DFT (r2SCAN) gives the barium platinum zirconium oxide Ba3Pt2ZrO9 (P6_3/mmc) a cell volume (30 atoms) of 429.6 Å³.
WC gives Nb2IrZn (P4/mmm) a cell volume of 62.69 Å³ and a number of atoms in the cell of 4.
PET-OMat-S (machine-learned potential) gives Y2FeIrGa4 (Amm2) (remark: not the ground state) a cell volume of 290.2 Å³ and a number of formula units Z of 2.
DFT (r2SCAN) gives Nd3YTi4O14 (R-3m) a cell volume (hexagonal axes) of 811.8 Å³, a number of atoms in the cell of 66 and a volume per atom of 12.30 Å³.
PET-OMat-S (machine-learned potential) gives Fe2MnPt (P-6m2) a cell volume of 50.98 Å³ and a number of atoms in the cell of 4.
r2SCAN+rVV10 gives RhCd8Sn7Sb8As8 (P1) a cell volume of 971.5 Å³ and a number of atoms in the cell of 32.
DFT (r2SCAN) predicts that the manganese cobalt boride MnCo3B2 (Fmm2) has a cell volume of 212.9 Å³ and a number of formula units Z of 4.
DFT (PBE) gives HfO2 (P42/nmc) a cell volume (6 atoms) of 68.39 Å³.
r2SCAN+rVV10 gives magnesium gallium sulfide (MgGa2S4) (I-4) a cell volume (14 atoms) of 305.8 Å³.
PET-OMat-S (machine-learned potential) gives the calcium platinum hydride Ca2PtH4 (I4/mmm) a cell volume (Z = 2) of 173.7 Å³.
hybrid DFT (HSE06) predicts that γ-TiCu has a cell volume (Z = 2) of 56.99 Å³ and a volume per atom of 14.25 Å³.
DFT (PBEsol) gives the Ir-Co-Pd-Ga compound IrCo2PdGa4 (C2) a cell volume of 619.3 Å³ and a number of atoms in the cell of 48.
DFT (r2SCAN) predicts that the Zr-Rh-Au compound ZrRhAu2 (P4/nmm) has a cell volume of 138.2 Å³ and a number of atoms in the cell of 8.
DFT (PBEsol) gives Sc4Mo4B5C (P1) a cell volume (Z = 1) of 190.1 Å³.
PET-OMAD-S (machine-learned potential) gives SnGe3 (P3m1) a cell volume of 102.7 Å³, a number of formula units Z of 1 and a volume per atom of 25.66 Å³.
PET-OMat-S (machine-learned potential) gives the rubidium potassium scandium chloride RbK2ScCl6 (R-3) a cell volume (hexagonal axes, 30 atoms) of 1000 Å³ and a volume per atom of 33.35 Å³.
DFT (r2SCAN) gives the Fe-Co compound FeCo3 (C2/m) a cell volume (16 atoms) of 178.9 Å³.
r2SCAN+U gives the sodium plutonium oxide NaPu4O12 (P-1) a cell volume (Z = 1) of 277.6 Å³.
hybrid DFT (HSE06) predicts that zinc aluminate spinel has a cell volume (Z = 8) of 529.2 Å³.
DFT (r2SCAN) predicts that FeInO2(OH)2 (Cc) has a cell volume of 294.4 Å³, a number of atoms in the cell of 32 and a volume per atom of 9.200 Å³.
DFT (r2SCAN) gives barium cerium oxide (BaCeO3) (Pm-3m) a cell volume (Z = 1) of 87.80 Å³.
rigid-ion Morse (force field) predicts that Ti2GeO6 (C2) has a cell volume of 332.4 Å³, a number of formula units Z of 2 and a volume per atom of 18.47 Å³.
DFT (PBEsol) gives Li2CN2 (R-3m) a cell volume (hexagonal axes) of 157.8 Å³ and a number of atoms in the cell of 15.
DFT (r2SCAN) gives Rb2ScNpO6 (Fm-3m) a cell volume (40 atoms) of 583.6 Å³.